First-principles data

2H-GaS
functional: r2SCAN+rVV10
bulk-to-shear modulus ratio: 1.60
longitudinal sound velocity vL: 4.13 km/s
transverse sound velocity: 2.41 km/s
Debye sound velocity vD: 2.67 km/s
Debye temperature (ΘD): 286 K
theoretical minimum κL: 0.64 W/(m K)
lab value: Debye temperature 215 K (hexagonal)

BaCu2 [P6/mmm]
functional: MACE-MPA-0 (machine-learned potential)
remark: without LO-TO splitting
maximum zone-center phonon frequency (no LO-TO splitting): 141 1/cm